Computed values

Crystal	Space group	Functional	Cell volume [Å³]	Number of atoms in the cell
LaZr3N5	Pnma	r2SCAN	490.0	36